Simulation summary

Within r2SCAN+SOC, electrons as charge carriers in RbMgBO3 (P213) is found to have a thermopower at 600 K for a doping level of 1e+18 cm⁻³ of -497 μV K⁻¹, a thermopower at 600 K for a doping level of 1e+19 cm⁻³ of -301 μV K⁻¹ and a thermopower at 600 K for a doping level of 1e+20 cm⁻³ of -127 μV K⁻¹.
Within r2SCAN+SOC, electrons as charge carriers in gamma-tantalum oxynitride is found to have a thermopower at 600 K for a doping level of 1e+18 cm⁻³ of -698 μV K⁻¹, a thermopower at 600 K for a doping level of 1e+19 cm⁻³ of -500 μV K⁻¹, a thermopower at 600 K for a doping level of 1e+20 cm⁻³ of -303 μV K⁻¹ and a thermopower at 600 K for a doping level of 1e+21 cm⁻³ of -123 μV K⁻¹.
Holes in Zn2In2S5 (R3m) was studied in HSE06+SOC, where its thermopower at 600 K for a doping level of 1e+18 cm⁻³ equals 608 μV K⁻¹, its thermopower at 600 K for a doping level of 1e+19 cm⁻³ equals 410 μV K⁻¹, its thermopower at 600 K for a doping level of 1e+20 cm⁻³ equals 216 μV K⁻¹ and its thermopower at 600 K for a doping level of 1e+21 cm⁻³ equals 37 μV K⁻¹.
Electrons in YAgZnF6 (P-31c) was studied in r2SCAN+SOC, where its thermopower at 600 K for a doping level of 1e+18 cm⁻³ equals -506 μV K⁻¹, its thermopower at 600 K for a doping level of 1e+19 cm⁻³ equals -310 μV K⁻¹ and its thermopower at 600 K for a doping level of 1e+20 cm⁻³ equals -135 μV K⁻¹.
Within r2SCAN+SOC, holes in Cu2HgSnTe2S2 (Fmm2) (remark: The undoped crystal's own electrons and holes change the coefficient by 10 μV/K or more up to 10²⁰ per cm³ at 300 K, up to 10²⁰ at 600 K and up to 10²¹ at 900 K, and the second set's often at heavier doping and lower temperature too. Those values, of which some even have their sign reversed, hang on the overlap, and on giving electrons and holes the same relaxation time. r2SCAN can close a real gap. HSE06 gives these bands a gap of 0.23 eV) is found to have a thermopower at 600 K for a doping level of 1e+18 cm⁻³ of -3 μV K⁻¹, a thermopower at 600 K for a doping level of 1e+19 cm⁻³ of 4 μV K⁻¹, a thermopower at 600 K for a doping level of 1e+20 cm⁻³ of 58 μV K⁻¹ and a thermopower at 600 K for a doping level of 1e+21 cm⁻³ of 100 μV K⁻¹.
Electrons as charge carriers in SrYCuTe2S (Cmcm) was studied in HSE06+SOC, where its thermopower at 600 K for a doping level of 1e+18 cm⁻³ equals -482 μV K⁻¹, its thermopower at 600 K for a doping level of 1e+19 cm⁻³ equals -287 μV K⁻¹ and its thermopower at 600 K for a doping level of 1e+20 cm⁻³ equals -116 μV K⁻¹.
Within HSE06+SOC, electrons in CaMg(AsO4)F (C2/c) is found to have a thermopower at 600 K for a doping level of 1e+18 cm⁻³ of -487 μV K⁻¹, a thermopower at 600 K for a doping level of 1e+19 cm⁻³ of -292 μV K⁻¹ and a thermopower at 600 K for a doping level of 1e+20 cm⁻³ of -120 μV K⁻¹.
Within r2SCAN+SOC, electrons as charge carriers in strontium cyanate (SrC2O2N2) (R3c) is found to have a thermopower at 600 K for a doping level of 1e+18 cm⁻³ of -763 μV K⁻¹, a thermopower at 600 K for a doping level of 1e+19 cm⁻³ of -564 μV K⁻¹, a thermopower at 600 K for a doping level of 1e+20 cm⁻³ of -366 μV K⁻¹ and a thermopower at 600 K for a doping level of 1e+21 cm⁻³ of -165 μV K⁻¹.
Within r2SCAN+SOC, electrons as charge carriers in high-pressure orthorhombic iron tetraphosphide (remark: The undoped crystal's own electrons and holes change the coefficient by 10 μV/K or more up to 10¹⁸ per cm³ at 900 K, and the second set's often at heavier doping and lower temperature too. Those values hang on the gap, and on giving electrons and holes the same relaxation time. r2SCAN usually makes a gap too narrow. HSE06 gives these bands a gap of 1.81 eV) is found to have a thermopower at 600 K for a doping level of 1e+18 cm⁻³ of -694 μV K⁻¹, a thermopower at 600 K for a doping level of 1e+19 cm⁻³ of -497 μV K⁻¹, a thermopower at 600 K for a doping level of 1e+20 cm⁻³ of -308 μV K⁻¹ and a thermopower at 600 K for a doping level of 1e+21 cm⁻³ of -148 μV K⁻¹.
Holes in Bi2Se2S (Immm) was studied in HSE06+SOC, where its thermopower at 600 K for a doping level of 1e+18 cm⁻³ equals -2 μV K⁻¹, its thermopower at 600 K for a doping level of 1e+19 cm⁻³ equals 195 μV K⁻¹, its thermopower at 600 K for a doping level of 1e+20 cm⁻³ equals 197 μV K⁻¹ and its thermopower at 600 K for a doping level of 1e+21 cm⁻³ equals 79 μV K⁻¹.
Within r2SCAN+SOC, holes in Ba2InO3F (P4/nmm) is found to have a thermopower at 600 K for a doping level of 1e+18 cm⁻³ of 617 μV K⁻¹, a thermopower at 600 K for a doping level of 1e+19 cm⁻³ of 419 μV K⁻¹, a thermopower at 600 K for a doping level of 1e+20 cm⁻³ of 221 μV K⁻¹ and a thermopower at 600 K for a doping level of 1e+21 cm⁻³ of 54 μV K⁻¹.
Within r2SCAN+SOC, holes in Ba2ZnSc(BO3)3 (P-1) (remark: The holes are so heavy that they may hop rather than move in bands, which the calculation assumes) is found to have a thermopower at 600 K for a doping level of 1e+18 cm⁻³ of 794 μV K⁻¹, a thermopower at 600 K for a doping level of 1e+19 cm⁻³ of 595 μV K⁻¹, a thermopower at 600 K for a doping level of 1e+20 cm⁻³ of 397 μV K⁻¹ and a thermopower at 600 K for a doping level of 1e+21 cm⁻³ of 197 μV K⁻¹.
Within r2SCAN+SOC, electrons as charge carriers in AgAlSeS (I212121) is found to have a thermopower at 600 K for a doping level of 1e+18 cm⁻³ of -386 μV K⁻¹, a thermopower at 600 K for a doping level of 1e+19 cm⁻³ of -198 μV K⁻¹ and a thermopower at 600 K for a doping level of 1e+20 cm⁻³ of -64 μV K⁻¹.
Within HSE06+SOC, electrons as charge carriers in RhSbSe (P213) is found to have a thermopower at 600 K for a doping level of 1e+18 cm⁻³ of -738 μV K⁻¹, a thermopower at 600 K for a doping level of 1e+19 cm⁻³ of -539 μV K⁻¹, a thermopower at 600 K for a doping level of 1e+20 cm⁻³ of -343 μV K⁻¹ and a thermopower at 600 K for a doping level of 1e+21 cm⁻³ of -159 μV K⁻¹.
Within HSE06+SOC, electrons as charge carriers in osmium disilicide (OsSi2) (C2/m) is found to have a thermopower at 600 K for a doping level of 1e+18 cm⁻³ of 64 μV K⁻¹, a thermopower at 600 K for a doping level of 1e+19 cm⁻³ of -52 μV K⁻¹, a thermopower at 600 K for a doping level of 1e+20 cm⁻³ of -193 μV K⁻¹ and a thermopower at 600 K for a doping level of 1e+21 cm⁻³ of -63 μV K⁻¹.
Holes in lithium hexafluorosilicate (Li2SiF6) (P321) was studied in HSE06+SOC (remark: The holes are so heavy that they may hop rather than move in bands, which the calculation assumes), where its thermopower at 600 K for a doping level of 1e+18 cm⁻³ equals 889 μV K⁻¹, its thermopower at 600 K for a doping level of 1e+19 cm⁻³ equals 690 μV K⁻¹, its thermopower at 600 K for a doping level of 1e+20 cm⁻³ equals 492 μV K⁻¹ and its thermopower at 600 K for a doping level of 1e+21 cm⁻³ equals 293 μV K⁻¹.
Holes in MgTiN2 (R-3m) was studied in r2SCAN+SOC (remark: The undoped crystal's own electrons and holes change the coefficient by 10 μV/K or more up to 10¹⁸ per cm³ at 600 K and up to 10¹⁹ at 900 K, and the second set's often at heavier doping and lower temperature too. Those values hang on the gap, and on giving electrons and holes the same relaxation time. r2SCAN usually makes a gap too narrow. HSE06 gives these bands a gap of 1.27 eV), where its thermopower at 600 K for a doping level of 1e+18 cm⁻³ equals 540 μV K⁻¹, its thermopower at 600 K for a doping level of 1e+19 cm⁻³ equals 400 μV K⁻¹, its thermopower at 600 K for a doping level of 1e+20 cm⁻³ equals 216 μV K⁻¹ and its thermopower at 600 K for a doping level of 1e+21 cm⁻³ equals 104 μV K⁻¹.
Electrons in Ba2Ca2P2O (I4/mmm) was studied in HSE06+SOC, where its thermopower at 600 K for a doping level of 1e+18 cm⁻³ equals -455 μV K⁻¹, its thermopower at 600 K for a doping level of 1e+19 cm⁻³ equals -262 μV K⁻¹ and its thermopower at 600 K for a doping level of 1e+20 cm⁻³ equals -104 μV K⁻¹.
Within r2SCAN+SOC, electrons as charge carriers in Al2CTe (I-42d) (remark: The undoped crystal's own electrons and holes change the coefficient by 10 μV/K or more up to 10¹⁸ per cm³ at 900 K, and the second set's often at heavier doping and lower temperature too. Those values hang on the gap, and on giving electrons and holes the same relaxation time. r2SCAN usually makes a gap too narrow. HSE06 gives these bands a gap of 1.26 eV) is found to have a thermopower at 600 K for a doping level of 1e+18 cm⁻³ of -439 μV K⁻¹, a thermopower at 600 K for a doping level of 1e+19 cm⁻³ of -246 μV K⁻¹ and a thermopower at 600 K for a doping level of 1e+20 cm⁻³ of -92 μV K⁻¹.
Electrons as charge carriers in BiSbTe3 (P2/m) was studied in r2SCAN+SOC (remark: The undoped crystal's own electrons and holes change the coefficient by 10 μV/K or more up to 10¹⁹ per cm³ at 300 K, up to 10¹⁹ at 600 K and up to 10²⁰ at 900 K, and the second set's often at heavier doping and lower temperature too. Those values, of which some even have their sign reversed, hang on the gap, and on giving electrons and holes the same relaxation time. r2SCAN usually makes a gap too narrow. HSE06 gives these bands a gap of 0.12 eV), where its thermopower at 600 K for a doping level of 1e+18 cm⁻³ equals 38 μV K⁻¹, its thermopower at 600 K for a doping level of 1e+19 cm⁻³ equals -26 μV K⁻¹ and its thermopower at 600 K for a doping level of 1e+20 cm⁻³ equals -95 μV K⁻¹.
Within HSE06+SOC, electrons in SrMg2As2 (P-3m1) is found to have a thermopower at 600 K for a doping level of 1e+18 cm⁻³ of -616 μV K⁻¹, a thermopower at 600 K for a doping level of 1e+19 cm⁻³ of -418 μV K⁻¹, a thermopower at 600 K for a doping level of 1e+20 cm⁻³ of -225 μV K⁻¹ and a thermopower at 600 K for a doping level of 1e+21 cm⁻³ of -69 μV K⁻¹.
Electrons as charge carriers in Mg2ZnTe3 (Cc) was studied in HSE06+SOC, where its thermopower at 600 K for a doping level of 1e+18 cm⁻³ equals -359 μV K⁻¹, its thermopower at 600 K for a doping level of 1e+19 cm⁻³ equals -176 μV K⁻¹ and its thermopower at 600 K for a doping level of 1e+20 cm⁻³ equals -91 μV K⁻¹.
Holes in lutetium scandate (LuScO3) (P63/mmc) was studied in r2SCAN+SOC, where its thermopower at 600 K for a doping level of 1e+18 cm⁻³ equals 742 μV K⁻¹, its thermopower at 600 K for a doping level of 1e+19 cm⁻³ equals 545 μV K⁻¹, its thermopower at 600 K for a doping level of 1e+20 cm⁻³ equals 352 μV K⁻¹ and its thermopower at 600 K for a doping level of 1e+21 cm⁻³ equals 185 μV K⁻¹.
Holes in CsAg(NO3)2 (C2/m) was studied in r2SCAN+SOC (remark: The holes are so heavy that they may hop rather than move in bands, which the calculation assumes), where its thermopower at 600 K for a doping level of 1e+18 cm⁻³ equals 829 μV K⁻¹, its thermopower at 600 K for a doping level of 1e+19 cm⁻³ equals 630 μV K⁻¹, its thermopower at 600 K for a doping level of 1e+20 cm⁻³ equals 432 μV K⁻¹ and its thermopower at 600 K for a doping level of 1e+21 cm⁻³ equals 231 μV K⁻¹.